DFT results

With r²SCAN+rVV10 shifted to the HSE06 gap, we obtain for Li$_2$PbGeBr$_6$ (space group R3, no. 146) a photon energy at which the direct absorption coefficient reaches 1 μm⁻¹ of 3.79 eV, a calculated absorption edge offset above E$_g$ of 0.12 eV, a photon energy at which the direct absorption coefficient reaches 10 μm⁻¹ of 3.92 eV, a 589 nm absorption coefficient due to k-conserving transitions of 0.00 per μm and a theoretical maximum power conversion efficiency of a 0.5 μm thick solar cell from direct absorption of 0.3 %.